Calculated properties

Formula & Theory & Computed min. direct gap [eV] \\
\hline
alpha-germanium & DFT (r2SCAN) & 0.294 \\